DFT results

LuLaSe<sub>3</sub> (space group Pnma); r²SCAN; unit-cell volume 551.2 Å³; number of formula units Z 4
Sn<sub>3</sub>S<sub>2</sub>Se<sub>4</sub> (space group Cm); PBE+D3(BJ); unit-cell volume (18 atoms) 442.4 Å³
CoMnW<sub>2</sub>B<sub>2</sub> (space group Pmn2<sub>1</sub>); r²SCAN; unit-cell volume 124.8 Å³; number of formula units Z 2
Ag<sub>2</sub>SrS<sub>2</sub> (space group P-3m1); DFT-LDA; unit-cell volume 102.8 Å³; number of atoms in the cell 5
V<sub>3</sub>Nb<sub>4</sub> (space group P6/mmm); GGA-PBEsol; unit-cell volume 110.7 Å³; number of atoms in the cell 7; volume per atom 15.81 Å³
vacancy-ordered double perovskite SnCs<sub>2</sub>I<sub>6</sub>; r²SCAN; unit-cell volume 1658 Å³; number of formula units Z 4
HgYKTe<sub>3</sub> (space group Cmcm); r2SCAN+rVV10; unit-cell volume 804.0 Å³; number of formula units Z 4
zinc-blende SiGe (space group F-43m); WC; unit-cell volume 169.8 Å³; number of formula units Z 4; volume per atom 21.23 Å³
RuMn<sub>2</sub>P<sub>2</sub> (space group P-4m2); r²SCAN; unit-cell volume (Z = 1) 66.95 Å³; volume per atom 13.39 Å³
V<sub>4</sub>Sr<sub>5</sub>LiO<sub>15</sub> (space group R-3m); PBE+U; unit-cell volume (hexagonal axes, Z = 3) 894.8 Å³
Cu<sub>6</sub>SiO<sub>8</sub> (space group F-43m); GGA-PBEsol; unit-cell volume (Z = 4) 886.5 Å³
AgYNa<sub>2</sub>I<sub>6</sub> (space group R3); HSE; unit-cell volume (hexagonal axes) 1210 Å³; number of formula units Z 3
rock-salt SnSe (space group Fm-3m); WC; unit-cell volume (Z = 4) 209.8 Å³; volume per atom 26.23 Å³
SnNi<sub>3</sub> (space group I4/mmm); HISS; unit-cell volume 98.50 Å³; number of formula units Z 2
Ti<sub>7</sub>F<sub>27</sub> (space group P1); r2SCAN+U; unit-cell volume (Z = 1) 552.8 Å³; volume per atom 16.26 Å³
Rb<sub>2</sub>H<sub>6</sub>TeO<sub>10</sub>S (space group P2<sub>1</sub>/c); r²SCAN; unit-cell volume 991.2 Å³; number of atoms in the cell 80; volume per atom 12.39 Å³
Ni; GGA-PBE; unit-cell volume 43.46 Å³; number of atoms in the cell 4
Al<sub>2</sub>MgGeN<sub>4</sub> (space group Amm2); PET-OMAD-S (machine-learned potential); unit-cell volume (16 atoms) 179.1 Å³; volume per atom 11.19 Å³
SnTaSe<sub>4</sub> (space group P-6m2); PBE+D3(BJ); unit-cell volume 136.6 Å³; number of atoms in the cell 6
SnNi<sub>4</sub>Zr (space group F-43m); MS-B86bl; unit-cell volume 323.2 Å³; number of formula units Z 4
Ag<sub>2</sub>CsCl<sub>2</sub>I (space group P2<sub>1</sub>/m); r²SCAN; unit-cell volume 399.2 Å³; number of atoms in the cell 12
ScCoAl5 (space group P4/mmm); r²SCAN; unit-cell volume (7 atoms) 111.6 Å³; volume per atom 15.95 Å³
Ni<sub>3</sub>Sb<sub>4</sub> (space group C2/m); GGA-PBEsol; unit-cell volume (Z = 2) 255.1 Å³; volume per atom 18.22 Å³
SnMgCa (space group P4/nmm); MACE-MPA-0 (machine-learned potential); unit-cell volume 163.9 Å³; number of atoms in the cell 6
Re<sub>2</sub>VLaSi (space group C2/m); GGA-PBE; unit-cell volume (20 atoms) 384.0 Å³; volume per atom 19.20 Å³
VScGe<sub>4</sub> (space group F222); GGA-PBEsol; unit-cell volume (24 atoms) 380.2 Å³
ZrNi5 (space group P6/mmm); r²SCAN; unit-cell volume (Z = 1) 74.94 Å³
Be (space group P6<sub>3</sub>/mmc); PET-OMat-S (machine-learned potential); unit-cell volume 15.67 Å³; number of atoms in the cell 2
Ta<sub>3</sub>Sr<sub>2</sub>TlO<sub>11</sub> (space group P6<sub>3</sub>/m); HSE; unit-cell volume (Z = 2) 430.1 Å³
Ba<sub>2</sub>Sb<sub>2</sub>O<sub>5</sub> (space group P2<sub>1</sub>/c); SevenNet-l3i5 (machine-learned potential); unit-cell volume (Z = 2) 341.5 Å³; volume per atom 18.97 Å³
Al<sub>2</sub>Ga<sub>3</sub>As<sub>2</sub>Sb<sub>3</sub> (space group R3m); optB88-vdW; unit-cell volume (hexagonal axes, 30 atoms) 832.6 Å³
PbGe3O8 (space group Cmmm); optB88-vdW; unit-cell volume 254.6 Å³; number of atoms in the cell 24; volume per atom 10.61 Å³